Calculated properties

SCAN run on tetragonal SiVZr in P4/nmm, #129 finished: formation energy = -0.80 eV/atom
r²SCAN+rVV10 run on rhombohedral GaPdSr2 in R3m, #160 finished: formation energy = -0.55 eV/atom
r²SCAN run on cubic PtRhTa6 in Pm-3, #200 finished: formation energy = -0.41 eV/atom
r²SCAN run on Ga3AlSbAs3 in Pmm2 finished: formation energy = -0.40 eV/atom